Simulation summary

Compound; Space group; Functional; Conventional cell volume (14 atoms) [Å³]
Rb₂PdF₃Br; Amm2, #38; DFT (r2SCAN); 316.0